First-principles data

When BaSrMgAs$_2$ in Cmc2$_1$ is calculated with evGW0 from r2SCAN, the minimum vertical QP gap in eigenvalue-only self-consistent GW with fixed W (evGW0) is 2.17 eV.
When Sr$_2$SnSe$_4$ in Ama2 is calculated with evGW0 from r2SCAN, the minimum vertical QP gap in eigenvalue-only self-consistent GW with fixed W (evGW0) is 3.56 eV.
We ran evGW0 from r2SCAN on Mg$_9$Zn$_2$As$_4$Te$_5$ in R-3m and found that its minimum vertical QP gap in eigenvalue-only self-consistent GW with fixed W (evGW0) is 2.31 eV.